* hexagonal YScO3 (yttrium scandate) (space group P6_3cm): HSE06, on the structure from r2SCAN electronic contribution to the relative permittivity at the HSE06 level 3.72